Simulation summary

Crystal	Symmetry	Functional	Result
Zr₂W₄Zn₃C₃	C2/c	r2SCAN	N(EF) with SOC 0.38 per eV per atom; binding energy per atom relative to free atoms (SOC included) 6.02 eV per atom
Ni₂SeS	Cmm2	r2SCAN	elastic shear modulus 21.3 GPa; Young's modulus of elasticity 55.5 GPa; transverse contraction ratio 0.31; mass per unit volume 5.45 g/cm3; K 47.4 GPa; universal anisotropic index 0.07